{"compound": "La2Rh2PdSi3", "space_group": "Amm2", "method": "r²SCAN", "elastic modulus c44 [GPa]": 57.0, "elastic modulus c55 [GPa]": 61.2, "elastic modulus c66 [GPa]": 85.4}
{"compound": "Zn3Pd4Mn", "space_group": "Pmmm, No. 47", "method": "r²SCAN", "elastic modulus c11 [GPa]": 184, "elastic modulus c12 [GPa]": 136, "elastic modulus c13 [GPa]": 137, "elastic modulus c22 [GPa]": 217, "elastic modulus c23 [GPa]": 115, "elastic modulus c33 [GPa]": 217}
{"compound": "Pd5AuSb", "space_group": "P4/mmm", "method": "r²SCAN", "elastic modulus c11 [GPa]": 186, "elastic modulus c12 [GPa]": 134, "elastic modulus c13 [GPa]": 141, "elastic modulus c33 [GPa]": 192, "elastic modulus c44 [GPa]": 62.6, "elastic modulus c66 [GPa]": 53.7}
{"compound": "PdSi3P4", "space_group": "I-42m, No. 121", "method": "r²SCAN", "elastic modulus c11 [GPa]": 162, "elastic modulus c12 [GPa]": 81.7, "elastic modulus c13 [GPa]": 84.2, "elastic modulus c33 [GPa]": 170, "elastic modulus c44 [GPa]": 72.6, "elastic modulus c66 [GPa]": 71.4}
{"compound": "La6SbAs3Te2", "space_group": "C2/m, No. 12", "method": "r2SCAN+rVV10", "elastic modulus c46 [GPa]": -10.4}
{"compound": "CuBa2F6", "space_group": "I4/mmm, No. 139", "method": "r²SCAN", "elastic modulus c11 [GPa]": 113, "elastic modulus c12 [GPa]": 50.8, "elastic modulus c13 [GPa]": 50.0, "elastic modulus c33 [GPa]": 87.3, "elastic modulus c44 [GPa]": 33.7, "elastic modulus c66 [GPa]": 22.1}
{"compound": "Hf3CrSe6", "space_group": "R-3, No. 148", "method": "r²SCAN", "elastic modulus c11 [GPa]": 122, "elastic modulus c12 [GPa]": 27.9, "elastic modulus c13 [GPa]": 19.8, "elastic modulus c33 [GPa]": 70.1, "elastic modulus c44 [GPa]": 27.3, "elastic modulus c14 [GPa]": -0.4}
{"compound": "Sc5As4S", "space_group": "Immm, No. 71", "method": "r²SCAN", "elastic modulus c11 [GPa]": 176, "elastic modulus c12 [GPa]": 35.1, "elastic modulus c13 [GPa]": 69.4, "elastic modulus c22 [GPa]": 216, "elastic modulus c23 [GPa]": 34.5, "elastic modulus c33 [GPa]": 176}